According to DFT-r2SCAN, IrNi₅ (space group P-62m, #189) has a magnetic polarization J of 0.80 T and a spin polarisation at the Fermi level of -74 %.
According to r²SCAN+U, CoTeO3 (space group Pnma) (at 300 K) has a phononic part of the thermal conductivity for heat flow along the crystallographic a axis of 3.3 W m-1 K-1, a κL,b of 4.0 W m-1 K-1 and a κL along c of 2.9 W m-1 K-1.
At the HSE06 with spin–orbit coupling level, conduction electrons in AlCOSc (space group R-3m, #166) shows a peak thermoelectric power factor per relaxation time at 300 K of 20 ×10¹⁰ W/(m K² s), a peak thermoelectric power factor per relaxation time at 600 K of 44 ×10¹⁰ W/(m K² s) and a peak thermoelectric power factor per relaxation time at 900 K of 66 ×10¹⁰ W/(m K² s).
According to DFT-r2SCAN, P substituting for B in Mn2AlB2 MAB phase (space group Cmmm) (1 in 10) (remark: doubtful) has an average DOS within approximately ±0.4 eV of the Fermi level of 0.468 states/eV per atom, a degree of spin polarisation around EF of -23.85 %, a total spin moment per cell of 13.75 μ_B and a max. atomic spin moment ms of 2.479 μ_B.